Computed values

formula	symmetry	theory	remark	ω_max(Γ) [cm^-1]
monoclinic Bi10 O24 Se3	No. 5	DFT (r2SCAN)	without LO-TO splitting	865